crystal, space group, method, remark, E_form [eV/atom]
Sc2CuAl3, P3m1, HSE06 hybrid DFT, doubtful: it includes the strain energy of another functional's geometry, -0.47